Computed values

[DFT-r2SCAN] MoCo2N3 (Imm2): maximum local magnetic moment = 1.70 μB, magnetization = 0.00 T, modulus of the electron spin polarization P(E_F) = 0.00 %, energy of the lowest non-ferromagnetic order relative to the ferromagnetic state = -77 meV per magnetic atom
[DFT-r2SCAN] CuIrRhHf (Pmmm): E_form = -0.7 eV atom⁻¹
[DFT-r2SCAN] Co4Ir (Imma): magnetic moment per atom = 1.7 μ_B/atom
[DFT-PBEsol] TaHfSi (Fmmm): frequency of the lowest Γ-point optical mode (negative values denote imaginary frequencies) = 110.4 cm-1, total EPC strength λ = 0.385, mean free path l_e of conduction electrons at 300 K = 5.352 nm
[DFT-r2SCAN] Ga2Pt9Fe (P4/mmm): stiffness coefficient c11 = 331 GPa, stiffness coefficient c12 = 201 GPa, stiffness coefficient c13 = 199 GPa, stiffness coefficient c33 = 330 GPa, stiffness coefficient c44 = 98.7 GPa, stiffness coefficient c66 = 106 GPa
[rev-vdW-DF2] BiSeI (P-3m1): sliding barrier ΔE_slide (larger value if there are two inequivalent gaps) = 3.47 meV/Å²
[r2SCAN+rVV10] C10H10BrO5P (P-1): conduction-band density-of-states effective mass = 7.9 m₀, electron effective density of states (Nc) at 300 K = 5.5e+20 per cm³, energy separation between the two lowest conduction bands = 0.18 eV, effective mass of a hole (m*_h) = 4.2 m₀, hole density-of-states effective mass = 4.5 m₀, hole effective density of states (Nv) at 300 K = 2.4e+20 per cm³
[DFT-r2SCAN] ordered SrIn0.5Ga1.5 (Cm): V_zz(In) = -2.51 ×10²¹ V/m², η_Q(In) = 0.41, In quadrupolar coupling magnitude = 46.8 MHz, highest zero-field quadrupole resonance frequency of the In nuclei = 7.70 MHz
[r2SCAN+rVV10 shifted to the HSE06 gap] ordered AgGa0.5Al0.5Se2 (I-4): long-wavelength refractive index = 2.55, high-frequency dielectric constant ε_∞ = 6.53, 589 nm refractive index = 2.84, Δn (long-wavelength limit) = 0.050, Δn at 589 nm = 0.070, photon energy at which the direct absorption coefficient reaches 1 μm⁻¹ = 2.03 eV
[DFT-r2SCAN] AlPt12Ni3 (P4/mmm): largest spin magnetic moment in an atom-centered sphere = 1.06 μB
[DFT-PBEsol] HgGeSe (Pmn21), ε_biax = +2.4% in the (001) plane (remark: doubtful): energy relative to the unstrained structure = 5.502 meV atom⁻¹
[r2SCAN+U] Li2CrVP2O10H2 (P-1): hole effective density of states (Nv) at 300 K = 6.4e+20 per cm³, VB1–VB2 splitting in the spin channel of the VBM = 0.00 eV, energy spacing ΔE between the α- and β-spin valence-band tops = 1.63 eV
[MACE-MPA-0 (machine-learned potential)] Ti4Si2SnPb (P2/m): Hill-averaged shear modulus G_H = 18.62 GPa, Hill Young's modulus E_H = 51.58 GPa, Poisson's ratio ν_H in the Hill approximation = 0.385, v_L (polycrystal) = 3.984 km/s, transverse wave speed c_T in a polycrystalline solid = 1.721 km/s, Debye temperature (elastic) = 217.2 K
[DFT-r2SCAN] Ru3TaSc2 (Cmmm): bare conduction-electron plasma energy E_p = 5.17 eV, smallest principal Drude plasma energy ħω_p = 4.97 eV, lowest plasmon energy = 12.61 eV, solar energy absorption of an opaque layer = 47 %, luminous transmittance of a 10 nm thick film = 21 %, energy width ΔE of the hyperbolic window = 0.00 eV
[r2SCAN+U] Na4MnO4 (P-1): site-projected magnetic moment of Mn = 2.38 μB
[DFT-HSE06] Si2O3I2 (P321): calculated minimum direct band gap = 5.15 eV
[r2SCAN+U] Ba2LaUO6 (I4/m): E_form = -3.5 eV atom⁻¹
[DFT-HSE06] AgCuZrMg (F-43m): elastic modulus C44 = 58.46 GPa, Poisson's ratio ν_H in the Hill approximation = 0.311, v_L (polycrystal) = 4.800 km/s, transverse wave speed c_T in a polycrystalline solid = 2.515 km/s, Debye temperature (elastic) = 321.1 K
[DFT-r2SCAN] ZnCa5 (P4/mmm): intraband plasma frequency = 3.95 eV, root-mean-square Fermi velocity = 4.37 ×10⁵ m/s, electrical resistivity times electron MFP = 16.1 ×10⁻¹⁶ Ω m², lowest free-carrier plasma energy = 3.71 eV, largest intraband plasma frequency = 4.38 eV, ρ × λ (best axis) = 13.7 ×10⁻¹⁶ Ω m²
[r2SCAN+rVV10 and r2SCAN] In2Se5 (Cc) (remark: signs depend on the cell's orientation): piezoelectric stress coefficient e11 = 0.37 C/m², piezoelectric stress coefficient e12 = -0.26 C/m², piezoelectric stress coefficient e13 = -0.15 C/m², piezoelectric stress coefficient e15 = -0.07 C/m², piezoelectric stress coefficient e24 = -0.02 C/m², piezoelectric stress coefficient e26 = -0.16 C/m²
[DFT-r2SCAN] InMn3Sb5 (P6/mmm) (remark: elastically unstable): density = 6.70 g/cm³
[DFT-HSE06] Hg2MgSe3 (Imm2), La on the Hg site (LaHg): (+1/0) charge transition level above the VBM = 0.97 eV, (+1/0) charge transition level below the CBM = 0.00 eV
[PBE0] quartz (SiO2) (P3221), Mg–Li complex (Mg_Si–Li_i) (remark: the host may rearrange around Mg_Si–Li_i(+2)): (+2/+1) charge transition level above the VBM = 0.87 eV
[PET-MAD-S 1.6 (machine-learned potential)] La2Zr2BiPb (Imma): Hill-averaged shear modulus G_H = 27.46 GPa, Hill Young's modulus E_H = 71.35 GPa, frequency of the highest optical mode at Γ in the computed cell = 177.1 cm-1, excess enthalpy over a mechanical mixture of P4/nmm LaZrBi and P4/nmm LaZrPb = -2.589 meV atom⁻¹, Poisson's ratio ν_H in the Hill approximation = 0.299, v_L (polycrystal) = 3.413 km/s